Calculated properties

DFT-r2SCAN gives CaRhGa₄ [Cmcm] a shortest Rh–Ga bond length of 2.45 Å, a Ga–Ga nearest-neighbor distance of 2.64 Å and a shortest Ca–Ga bond length of 2.97 Å.
DFT-r2SCAN predicts that CsPd₂F₆ [Fd-3m] has a shortest Pd–F bond length of 2.08 Å and a shortest Cs–F bond length of 3.22 Å.
r2SCAN+U+rVV10 predicts that YCrF₆ [C2/m] has a shortest Cr–F bond length of 1.89 Å and a shortest Y–F bond length of 2.15 Å.
DFT-r2SCAN gives RhPdAl4 [C2/m] a shortest Rh–Al bond length of 2.62 Å and a shortest Pd–Al bond length of 2.67 Å.
DFT-r2SCAN gives Y2Ni7 [R-3m] a Ni–Ni nearest-neighbor distance of 2.40 Å and a shortest Y–Ni bond length of 2.80 Å.
DFT-r2SCAN predicts that Ti4PdIn [P4/mmm] has a shortest Ti–Pd bond length of 2.74 Å, a Ti–Ti nearest-neighbor distance of 2.80 Å and a shortest Ti–In bond length of 2.95 Å.
DFT-r2SCAN gives La₃CuSnS₇ [P6₃] a shortest Cu–S bond length of 2.25 Å, a shortest Sn–S bond length of 2.36 Å and a shortest La–S bond length of 2.85 Å.
r2SCAN+rVV10 gives KGaSnS₄ [P-1] a shortest Ga–S bond length of 2.25 Å, a shortest Sn–S bond length of 2.36 Å and a shortest K–S bond length of 3.16 Å.
r2SCAN+rVV10 gives vacancy-ordered double perovskite cesium chlorostannate [Fm-3m] a shortest Sn–Cl bond length of 2.45 Å and a shortest Cs–Cl bond length of 3.64 Å.
DFT-r2SCAN gives Ac₅Ta₂O₁₂ [C2/m] a shortest Ta–O bond length of 1.96 Å and a shortest Ac–O bond length of 2.52 Å.
DFT-r2SCAN gives Zn2VN3 [Cmc21] a shortest V–N bond length of 1.77 Å and a shortest Zn–N bond length of 2.01 Å.
DFT-r2SCAN gives In₃TaO₇ [P-1] a shortest Ta–O bond length of 1.93 Å and a shortest In–O bond length of 2.05 Å.